Crystal, Symmetry, Theory, Remark, Highest-frequency Γ mode without LO–TO splitting [cm⁻¹]
SrFe2S4 (strontium iron sulfide), I4/m, DFT (r2SCAN), without LO-TO splitting, 397